First-principles data

Formula; Space group; Functional; Spin polarization ratio at the Fermi level [%]
AuCuV2; P4mm; r2SCAN meta-GGA; 7
NiCu2Rb3Cl9; P-3m1; r²SCAN+U; -100